DFT results

Sc2CO [R3m] | PBE | conventional cell volume (hexagonal axes, 12 atoms) 182.9 Å³ | volume per atom 15.24 Å³
intermetallic CuAuIn4 [P4/mmm] | PBEsol | unit cell volume 131.2 Å³ | number of formula units Z 1